According to HSE06 with spin–orbit coupling, valence-band holes in monoclinic PdSe₂ has a Seebeck coefficient at 600 K (doping 1e+18 per cm³) of 583 μV/K, a Seebeck coefficient at 600 K (doping 1e+19 per cm³) of 532 μV/K, a Seebeck coefficient at 600 K (doping 1e+20 per cm³) of 337 μV/K and a Seebeck coefficient at 600 K (doping 1e+21 per cm³) of 152 μV/K. At the HSE06 with spin–orbit coupling level, valence-band holes in Ga₄Sb₃As [P4̄3m, No. 215] shows a Seebeck coefficient at 600 K (doping 1e+18 per cm³) of 138 μV/K, a Seebeck coefficient at 600 K (doping 1e+19 per cm³) of 286 μV/K and a Seebeck coefficient at 600 K (doping 1e+20 per cm³) of 130 μV/K. At the r2SCAN with spin–orbit coupling level, valence-band holes in Ca₃Ti₂O₇ [I4/mmm, No. 139] shows a Seebeck coefficient at 600 K (doping 1e+18 per cm³) of 720 μV/K, a Seebeck coefficient at 600 K (doping 1e+19 per cm³) of 522 μV/K, a Seebeck coefficient at 600 K (doping 1e+20 per cm³) of 326 μV/K and a Seebeck coefficient at 600 K (doping 1e+21 per cm³) of 159 μV/K. According to r2SCAN with spin–orbit coupling, valence-band holes in C₃H₁₂NNaO₈P₂ [P1̄, No. 2] (remark: The holes are so heavy that they may hop rather than move in bands, which the calculation assumes) has a Seebeck coefficient at 600 K (doping 1e+18 per cm³) of 726 μV/K, a Seebeck coefficient at 600 K (doping 1e+19 per cm³) of 528 μV/K, a Seebeck coefficient at 600 K (doping 1e+20 per cm³) of 328 μV/K and a Seebeck coefficient at 600 K (doping 1e+21 per cm³) of 114 μV/K. At the HSE06 with spin–orbit coupling level, electrons in the conduction band of Dion–Jacobson layered perovskite CsSr₂Nb₃O₁₀ shows a Seebeck coefficient at 600 K (doping 1e+18 per cm³) of -490 μV/K, a Seebeck coefficient at 600 K (doping 1e+19 per cm³) of -292 μV/K and a Seebeck coefficient at 600 K (doping 1e+20 per cm³) of -101 μV/K. According to r2SCAN with spin–orbit coupling, valence-band holes in Ba₂InGaS₅ [Cmc2₁, No. 36] has a Seebeck coefficient at 600 K (doping 1e+18 per cm³) of 652 μV/K, a Seebeck coefficient at 600 K (doping 1e+19 per cm³) of 454 μV/K, a Seebeck coefficient at 600 K (doping 1e+20 per cm³) of 263 μV/K and a Seebeck coefficient at 600 K (doping 1e+21 per cm³) of 109 μV/K. At the HSE06 with spin–orbit coupling level, valence-band holes in InGaF₄ [C2/c, No. 15] shows a Seebeck coefficient at 600 K (doping 1e+18 per cm³) of 630 μV/K, a Seebeck coefficient at 600 K (doping 1e+19 per cm³) of 432 μV/K, a Seebeck coefficient at 600 K (doping 1e+20 per cm³) of 237 μV/K and a Seebeck coefficient at 600 K (doping 1e+21 per cm³) of 65 μV/K. According to r2SCAN with spin–orbit coupling, electrons in the conduction band of CuAlGeTe₄ [I4̄, No. 82] (remark: The undoped crystal's own electrons and holes change the coefficient by 10 μV/K or more up to 10¹⁸ per cm³ at 300 K, up to 10¹⁹ at 600 K and up to 10²⁰ at 900 K, and the second set's often at heavier doping and lower temperature too. Those values, of which some even have their sign reversed, hang on the gap, and on giving electrons and holes the same relaxation time. r2SCAN usually makes a gap too narrow. HSE06 gives these bands a gap of 0.56 eV) has a Seebeck coefficient at 600 K (doping 1e+18 per cm³) of -21 μV/K, a Seebeck coefficient at 600 K (doping 1e+19 per cm³) of -184 μV/K, a Seebeck coefficient at 600 K (doping 1e+20 per cm³) of -124 μV/K and a Seebeck coefficient at 600 K (doping 1e+21 per cm³) of -70 μV/K. According to r2SCAN with spin–orbit coupling, electrons in BaB2S4 [Cc] has a Seebeck coefficient at 600 K (doping 1e+18 per cm³) of -651 μV/K, a Seebeck coefficient at 600 K (doping 1e+19 per cm³) of -452 μV/K, a Seebeck coefficient at 600 K (doping 1e+20 per cm³) of -256 μV/K and a Seebeck coefficient at 600 K (doping 1e+21 per cm³) of -76 μV/K. According to r2SCAN with spin–orbit coupling, electrons in the conduction band of Sr₈CaP₆ [R3̄, No. 148] (remark: The undoped crystal's own electrons and holes change the coefficient by 10 μV/K or more up to 10¹⁸ per cm³ at 900 K, and the second set's often at heavier doping and lower temperature too. Those values hang on the gap, and on giving electrons and holes the same relaxation time. r2SCAN usually makes a gap too narrow. HSE06 gives these bands a gap of 1.23 eV) has a Seebeck coefficient at 600 K (doping 1e+18 per cm³) of -544 μV/K, a Seebeck coefficient at 600 K (doping 1e+19 per cm³) of -347 μV/K, a Seebeck coefficient at 600 K (doping 1e+20 per cm³) of -164 μV/K and a Seebeck coefficient at 600 K (doping 1e+21 per cm³) of -49 μV/K. At the HSE06 with spin–orbit coupling level, holes in Ba2BiSbO6 [R-3] shows a Seebeck coefficient at 600 K (doping 1e+18 per cm³) of 695 μV/K, a Seebeck coefficient at 600 K (doping 1e+19 per cm³) of 497 μV/K, a Seebeck coefficient at 600 K (doping 1e+20 per cm³) of 300 μV/K and a Seebeck coefficient at 600 K (doping 1e+21 per cm³) of 110 μV/K. According to r2SCAN with spin–orbit coupling, electrons in the conduction band of Li₇NbO₆ [R3, No. 146] (remark: The electrons are so heavy that they may hop rather than move in bands, which the calculation assumes) has a Seebeck coefficient at 600 K (doping 1e+18 per cm³) of -839 μV/K, a Seebeck coefficient at 600 K (doping 1e+19 per cm³) of -641 μV/K, a Seebeck coefficient at 600 K (doping 1e+20 per cm³) of -442 μV/K and a Seebeck coefficient at 600 K (doping 1e+21 per cm³) of -244 μV/K. According to r2SCAN with spin–orbit coupling, valence-band holes in Ba₅Nb₂O₁₀ [Cmc2₁, No. 36] (remark: The holes are so heavy that they may hop rather than move in bands, which the calculation assumes) has a Seebeck coefficient at 600 K (doping 1e+18 per cm³) of 829 μV/K, a Seebeck coefficient at 600 K (doping 1e+19 per cm³) of 631 μV/K, a Seebeck coefficient at 600 K (doping 1e+20 per cm³) of 433 μV/K and a Seebeck coefficient at 600 K (doping 1e+21 per cm³) of 237 μV/K. According to HSE06 with spin–orbit coupling, holes in GeIr2Se5 [P2/m] has a Seebeck coefficient at 600 K (doping 1e+18 per cm³) of 720 μV/K, a Seebeck coefficient at 600 K (doping 1e+19 per cm³) of 521 μV/K, a Seebeck coefficient at 600 K (doping 1e+20 per cm³) of 324 μV/K and a Seebeck coefficient at 600 K (doping 1e+21 per cm³) of 134 μV/K. At the HSE06 with spin–orbit coupling level, holes in orthorhombic CsPbBr3 [Pnma] shows a Seebeck coefficient at 600 K (doping 1e+18 per cm³) of 732 μV/K, a Seebeck coefficient at 600 K (doping 1e+19 per cm³) of 534 μV/K, a Seebeck coefficient at 600 K (doping 1e+20 per cm³) of 337 μV/K and a Seebeck coefficient at 600 K (doping 1e+21 per cm³) of 149 μV/K. According to r2SCAN with spin–orbit coupling, electrons in CsNbN2 [Fd-3m] has a Seebeck coefficient at 600 K (doping 1e+18 per cm³) of -543 μV/K, a Seebeck coefficient at 600 K (doping 1e+19 per cm³) of -346 μV/K, a Seebeck coefficient at 600 K (doping 1e+20 per cm³) of -168 μV/K and a Seebeck coefficient at 600 K (doping 1e+21 per cm³) of -76 μV/K. At the HSE06 with spin–orbit coupling level, electrons in K2NiF4-type Ca2SiO4 [I4/mmm] shows a Seebeck coefficient at 600 K (doping 1e+18 per cm³) of -519 μV/K, a Seebeck coefficient at 600 K (doping 1e+19 per cm³) of -322 μV/K and a Seebeck coefficient at 600 K (doping 1e+20 per cm³) of -143 μV/K. At the r2SCAN with spin–orbit coupling level, valence-band holes in Ba₃MgGe₂ [Ibam, No. 72] (remark: The undoped crystal's own electrons and holes change the coefficient by 10 μV/K or more up to 10¹⁹ per cm³ at 600 K and up to 10²⁰ at 900 K, and the second set's often at heavier doping and lower temperature too. Those values, of which some even have their sign reversed, hang on the gap, and on giving electrons and holes the same relaxation time. r2SCAN usually makes a gap too narrow. HSE06 gives these bands a gap of 0.46 eV) shows a Seebeck coefficient at 600 K (doping 1e+18 per cm³) of -71 μV/K, a Seebeck coefficient at 600 K (doping 1e+19 per cm³) of 257 μV/K, a Seebeck coefficient at 600 K (doping 1e+20 per cm³) of 286 μV/K and a Seebeck coefficient at 600 K (doping 1e+21 per cm³) of 112 μV/K. At the HSE06 with spin–orbit coupling level, valence-band holes in Ag₂Ti₄O₉ [C2/m, No. 12] shows a Seebeck coefficient at 600 K (doping 1e+18 per cm³) of 739 μV/K, a Seebeck coefficient at 600 K (doping 1e+19 per cm³) of 541 μV/K, a Seebeck coefficient at 600 K (doping 1e+20 per cm³) of 342 μV/K and a Seebeck coefficient at 600 K (doping 1e+21 per cm³) of 136 μV/K. At the r2SCAN with spin–orbit coupling level, valence-band holes in WMo₂Se₆ [P3m1, No. 156] (remark: The undoped crystal's own electrons and holes change the coefficient by 10 μV/K or more up to 10¹⁸ per cm³ at 900 K, and the second set's often at heavier doping and lower temperature too. Those values hang on the gap, and on giving electrons and holes the same relaxation time. r2SCAN usually makes a gap too narrow. HSE06 gives these bands a gap of 1.30 eV) shows a Seebeck coefficient at 600 K (doping 1e+18 per cm³) of 576 μV/K, a Seebeck coefficient at 600 K (doping 1e+19 per cm³) of 380 μV/K, a Seebeck coefficient at 600 K (doping 1e+20 per cm³) of 192 μV/K and a Seebeck coefficient at 600 K (doping 1e+21 per cm³) of 70 μV/K. According to HSE06 with spin–orbit coupling, electrons in the conduction band of BaAg₂GeSe₃S [P1, No. 1] has a Seebeck coefficient at 600 K (doping 1e+18 per cm³) of -509 μV/K, a Seebeck coefficient at 600 K (doping 1e+19 per cm³) of -313 μV/K, a Seebeck coefficient at 600 K (doping 1e+20 per cm³) of -137 μV/K and a Seebeck coefficient at 600 K (doping 1e+21 per cm³) of -58 μV/K. According to r2SCAN with spin–orbit coupling, valence-band holes in Zr₂FePtSb₂ [I4̄2d, No. 122] (remark: The undoped crystal's own electrons and holes change the coefficient by 10 μV/K or more up to 10¹⁸ per cm³ at 900 K, and the second set's often at heavier doping and lower temperature too. Those values hang on the gap, and on giving electrons and holes the same relaxation time. HSE06 gives these bands a gap of 1.54 eV) has a Seebeck coefficient at 600 K (doping 1e+18 per cm³) of 781 μV/K, a Seebeck coefficient at 600 K (doping 1e+19 per cm³) of 582 μV/K, a Seebeck coefficient at 600 K (doping 1e+20 per cm³) of 385 μV/K and a Seebeck coefficient at 600 K (doping 1e+21 per cm³) of 196 μV/K. At the r2SCAN with spin–orbit coupling level, valence-band holes in Ba₃Ta₂O₈ [R3̄m, No. 166] (remark: The holes are so heavy that they may hop rather than move in bands, which the calculation assumes) shows a Seebeck coefficient at 600 K (doping 1e+18 per cm³) of 840 μV/K, a Seebeck coefficient at 600 K (doping 1e+19 per cm³) of 641 μV/K, a Seebeck coefficient at 600 K (doping 1e+20 per cm³) of 443 μV/K and a Seebeck coefficient at 600 K (doping 1e+21 per cm³) of 243 μV/K. At the r2SCAN with spin–orbit coupling level, electrons in Ag2SiSe3 [Cc] shows a Seebeck coefficient at 600 K (doping 1e+18 per cm³) of -395 μV/K, a Seebeck coefficient at 600 K (doping 1e+19 per cm³) of -206 μV/K and a Seebeck coefficient at 600 K (doping 1e+20 per cm³) of -68 μV/K. At the HSE06 with spin–orbit coupling level, electrons in the conduction band of Sr-åkermanite (Sr₂MgSi₂O₇) [P4̄2₁m, No. 113] shows a Seebeck coefficient at 600 K (doping 1e+18 per cm³) of -481 μV/K, a Seebeck coefficient at 600 K (doping 1e+19 per cm³) of -286 μV/K and a Seebeck coefficient at 600 K (doping 1e+20 per cm³) of -116 μV/K. At the r2SCAN with spin–orbit coupling level, holes in Zn2BeO3 [Imm2] shows a Seebeck coefficient at 600 K (doping 1e+18 per cm³) of 700 μV/K, a Seebeck coefficient at 600 K (doping 1e+19 per cm³) of 502 μV/K, a Seebeck coefficient at 600 K (doping 1e+20 per cm³) of 307 μV/K and a Seebeck coefficient at 600 K (doping 1e+21 per cm³) of 136 μV/K. At the HSE06 with spin–orbit coupling level, electrons in the conduction band of Mg₃PN [P4/mbm, No. 127] shows a Seebeck coefficient at 600 K (doping 1e+18 per cm³) of -525 μV/K, a Seebeck coefficient at 600 K (doping 1e+19 per cm³) of -330 μV/K, a Seebeck coefficient at 600 K (doping 1e+20 per cm³) of -157 μV/K and a Seebeck coefficient at 600 K (doping 1e+21 per cm³) of -61 μV/K. According to r2SCAN with spin–orbit coupling, valence-band holes in Sn₃As₂S₆ [P3̄, No. 147] (remark: The undoped crystal's own electrons and holes change the coefficient by 10 μV/K or more up to 10¹⁸ per cm³ at 600 K and up to 10¹⁹ at 900 K, and the second set's often at heavier doping and lower temperature too. Those values hang on the gap, and on giving electrons and holes the same relaxation time. r2SCAN usually makes a gap too narrow. HSE06 gives these bands a gap of 0.76 eV) has a Seebeck coefficient at 600 K (doping 1e+18 per cm³) of 293 μV/K, a Seebeck coefficient at 600 K (doping 1e+19 per cm³) of 217 μV/K and a Seebeck coefficient at 600 K (doping 1e+20 per cm³) of 77 μV/K. According to r2SCAN with spin–orbit coupling, electrons in the conduction band of AgAlGeO₄ [I4̄, No. 82] has a Seebeck coefficient at 600 K (doping 1e+18 per cm³) of -468 μV/K, a Seebeck coefficient at 600 K (doping 1e+19 per cm³) of -273 μV/K and a Seebeck coefficient at 600 K (doping 1e+20 per cm³) of -106 μV/K. According to r2SCAN with spin–orbit coupling, valence-band holes in Sr₂P₂S₆ [P2₁/c, No. 14] has a Seebeck coefficient at 600 K (doping 1e+18 per cm³) of 732 μV/K, a Seebeck coefficient at 600 K (doping 1e+19 per cm³) of 534 μV/K, a Seebeck coefficient at 600 K (doping 1e+20 per cm³) of 336 μV/K and a Seebeck coefficient at 600 K (doping 1e+21 per cm³) of 142 μV/K. At the r2SCAN with spin–orbit coupling level, electrons in the conduction band of Ca₃In₂As₄ [Pnnm, No. 58] (remark: The undoped crystal's own electrons and holes change the coefficient by 10 μV/K or more up to 10¹⁸ per cm³ at 900 K, and the second set's often at heavier doping and lower temperature too. Those values hang on the gap, and on giving electrons and holes the same relaxation time. r2SCAN usually makes a gap too narrow. HSE06 gives these bands a gap of 0.82 eV) shows a Seebeck coefficient at 600 K (doping 1e+18 per cm³) of -374 μV/K, a Seebeck coefficient at 600 K (doping 1e+19 per cm³) of -218 μV/K and a Seebeck coefficient at 600 K (doping 1e+20 per cm³) of -151 μV/K. At the HSE06 with spin–orbit coupling level, valence-band holes in BiGeF₇ [P2₁, No. 4] shows a Seebeck coefficient at 600 K (doping 1e+18 per cm³) of 627 μV/K, a Seebeck coefficient at 600 K (doping 1e+19 per cm³) of 430 μV/K, a Seebeck coefficient at 600 K (doping 1e+20 per cm³) of 238 μV/K and a Seebeck coefficient at 600 K (doping 1e+21 per cm³) of 89 μV/K.